MnMoNb2 (Fm-3m, cubic) by r2SCAN => CIE L* 81, CIELAB a* (+ red, − green) -3, b* coordinate in CIELAB colour space -1, CIELAB chroma C* 3
Sr5Cd4In (P4/mmm) by r2SCAN => CIE L* 82, CIELAB a* (+ red, − green) -2, b* coordinate in CIELAB colour space 1, CIELAB chroma C* 3
PtNiYLa (Amm2, orthorhombic) by r2SCAN => CIE L* 77, CIELAB a* (+ red, − green) 0.00, b* coordinate in CIELAB colour space 2, CIELAB chroma C* 2
Pd5NbZr6 (Immm, orthorhombic) by r2SCAN => CIE L* 80, CIELAB a* (+ red, − green) 2, b* coordinate in CIELAB colour space 7, CIELAB chroma C* 8
Y4AgS2 (Cmcm) by r2SCAN => CIE L* 68, CIELAB a* (+ red, − green) -1, b* coordinate in CIELAB colour space 5, CIELAB chroma C* 5
GaRh2La2 (Immm, orthorhombic) by r2SCAN => CIE L* 74, CIELAB a* (+ red, − green) 3, b* coordinate in CIELAB colour space -2, CIELAB chroma C* 3
CuPdRh2Sc4 (R-3m, rhombohedral) by r2SCAN => CIE L* 73, CIELAB a* (+ red, − green) 4, b* coordinate in CIELAB colour space 19, CIELAB chroma C* 19
Sn2AlPd9 (P4/mmm, tetragonal) by r2SCAN => CIE L* 85, CIELAB a* (+ red, − green) -1, b* coordinate in CIELAB colour space 2, CIELAB chroma C* 3
Ba4PdPt3 (Pmm2) by r2SCAN => CIE L* 72, CIELAB a* (+ red, − green) -1, b* coordinate in CIELAB colour space 0.00, CIELAB chroma C* 2
Pt4RhTa (C2/m, monoclinic) by r2SCAN => CIE L* 81, CIELAB a* (+ red, − green) 1, b* coordinate in CIELAB colour space 0.00, CIELAB chroma C* 1
Au4CuTa (P4/mmm, tetragonal) by r2SCAN => CIE L* 83, CIELAB a* (+ red, − green) 3, b* coordinate in CIELAB colour space 13, CIELAB chroma C* 13
ZnAu3Th2 (Imm2, orthorhombic) by r2SCAN => CIE L* 84, CIELAB a* (+ red, − green) -6, b* coordinate in CIELAB colour space 14, CIELAB chroma C* 16
TiMo4 (R-3m) by r2SCAN => CIE L* 82, CIELAB a* (+ red, − green) -1, b* coordinate in CIELAB colour space 1, CIELAB chroma C* 1
CoTaTi4 (Cmmm, orthorhombic) by r2SCAN => CIE L* 79, CIELAB a* (+ red, − green) -1, b* coordinate in CIELAB colour space 1, CIELAB chroma C* 2
PtMgSi (Pnma, orthorhombic) by r2SCAN => CIE L* 80, CIELAB a* (+ red, − green) 1, b* coordinate in CIELAB colour space 17, CIELAB chroma C* 17
AuNi2Sc3 (P4/mmm, tetragonal) by r2SCAN => CIE L* 65, CIELAB a* (+ red, − green) 4, b* coordinate in CIELAB colour space -2, CIELAB chroma C* 5
BiPt2Er5 (I4/mcm, tetragonal) by r2SCAN => CIE L* 73, CIELAB a* (+ red, − green) 6, b* coordinate in CIELAB colour space 7, CIELAB chroma C* 9
Ru2NiHfB (P4/mmm, tetragonal) by r2SCAN => CIE L* 77, CIELAB a* (+ red, − green) -4, b* coordinate in CIELAB colour space 2, CIELAB chroma C* 4
L12 Pt3Er by r2SCAN => CIE L* 79, CIELAB a* (+ red, − green) -4, b* coordinate in CIELAB colour space -9, CIELAB chroma C* 10
PrAsS (Pnma, orthorhombic) by r2SCAN => CIE L* 70, CIELAB a* (+ red, − green) -2, b* coordinate in CIELAB colour space 2, CIELAB chroma C* 3
NbV2 (Fd-3m) by r2SCAN => CIE L* 84, CIELAB a* (+ red, − green) -2, b* coordinate in CIELAB colour space 2, CIELAB chroma C* 3
La4AuGeO (Cmcm) by r2SCAN => CIE L* 73, CIELAB a* (+ red, − green) 4, b* coordinate in CIELAB colour space 1, CIELAB chroma C* 4
TaNbS (P4/nmm) by r2SCAN => CIE L* 77, CIELAB a* (+ red, − green) 0.00, b* coordinate in CIELAB colour space 8, CIELAB chroma C* 8
Zr4GeP2 (Cmcm, orthorhombic) by r2SCAN => CIE L* 72, CIELAB a* (+ red, − green) 4, b* coordinate in CIELAB colour space 1, CIELAB chroma C* 4
Ga2RuCoLa (I-4m2, tetragonal) by r2SCAN => CIE L* 76, CIELAB a* (+ red, − green) 2, b* coordinate in CIELAB colour space 4, CIELAB chroma C* 4
In4Au4La3 (Immm, orthorhombic) by r2SCAN => CIE L* 80, CIELAB a* (+ red, − green) -1, b* coordinate in CIELAB colour space 0.00, CIELAB chroma C* 1
Y2Al (Pnma) by r2SCAN => CIE L* 78, CIELAB a* (+ red, − green) -1, b* coordinate in CIELAB colour space 5, CIELAB chroma C* 5
Hf3NbPd2 (P4/mmm) by r2SCAN => CIE L* 80, CIELAB a* (+ red, − green) 1, b* coordinate in CIELAB colour space 14, CIELAB chroma C* 14
Ru2VNb5 (I4/mmm, tetragonal) by r2SCAN => CIE L* 86, CIELAB a* (+ red, − green) -1, b* coordinate in CIELAB colour space 5, CIELAB chroma C* 5
CaBaGe3 (Cmcm, orthorhombic) by r2SCAN => CIE L* 71, CIELAB a* (+ red, − green) -3, b* coordinate in CIELAB colour space 4, CIELAB chroma C* 5
Ga3RhRu2 (P4/mmm, tetragonal) by r2SCAN => CIE L* 69, CIELAB a* (+ red, − green) -1, b* coordinate in CIELAB colour space -3, CIELAB chroma C* 3
GaZnFe2 (P4/mmm, tetragonal) by r2SCAN => CIE L* 75, CIELAB a* (+ red, − green) 1, b* coordinate in CIELAB colour space 0.00, CIELAB chroma C* 1